Compound & Symmetry & System & Method & Remark & Result \\
\hline
Sn2MoS6 & R-3 & 2D sheet, layer number N = 1 & rev-vdW-DF2 & doubtful: the cell's symmetry or starting geometry may have kept it from a lower structure & cleavage energy 0.3 J/m² \\
FeMn3K2As4 & P42/mcm & - & r2SCAN & - & net moment 0.0 μB per atom \\